Compound	Space group	Theory	Average distance between each S atom and its closest neighbour [Å]	Average distance between each Se atom and its closest neighbour [Å]
Ca4 S7 Se1 Si2	No. 6	r2SCAN	2.132	2.290